| Crystal | Symmetry | System | Theory | Remark | Result |
|---|---|---|---|---|---|
| CdTe | - | N migration by the interstitial mechanism, zinc-blende, charge +1, unpaired electrons: 2 | RPA+ on r²SCAN's orbitals | this method missed its lab check | migration barrier (in all three dimensions) 0.97 eV |
| 4H-SiC | - | migration of the N_Si–V_Si pair, singly positive | DFT-HSE06 | In r2SCAN a form with the empty site further from the guest, or the host further rearranged, lies up to 0.9 eV below the lowest compact form; In r2SCAN the search met a form with two or more host atoms on other elements' sites, 7.3 eV under the path's top; The program warned of excitonic_instability at the lowest form or on the highest hop, so an electronic state may not be the lowest; At the highest saddle the closed shell isn't the lowest electronic state | migration barrier (within the (0 0 1) plane) 7.64 eV; top of the highest hop in which the guest moves 7.64 eV |
| ZnO | - | Cr interstitial migration, triply positive, unpaired electrons: 3 | DFT-r2SCAN | - | migration barrier (within the (0 0 1) plane) 1.25 eV |
| α-quartz GeO₂ | - | Al interstitial migration, singly positive | DFT-HSE06 | this method missed its lab check | migration barrier (in all three dimensions) 2.71 eV |
| YF3 | - | F migration by the vacancy mechanism, orthorhombic, charge +1 | RPA+ on r²SCAN's orbitals | not checked against measurements | migration barrier (one hop, over the second shortest distance, 2.56 Å) 0.19 eV |
| tetragonal Fe₂B | I4/mcm, #140 | Fe vacancy diffusion, path: the easiest | r²SCAN on a learned potential's paths | - | migration barrier 1.25 eV |
| ordered zinc-blende In₀.₅Ga₀.₅As | - | Sb interstitial migration, singly positive | RPA+ on HSE06's orbitals | The search reached its limit of time before it had tried every likely hop, so a lower path is likelier than usual; The program warned of gap_may_close | migration barrier (along [1 0 0]) 0.96 eV |
| Ba3Ge5 | Cmcm | Ge migration by the interstitial mechanism, path: the easiest | r²SCAN on a learned potential's paths | - | migration barrier 0.75 eV |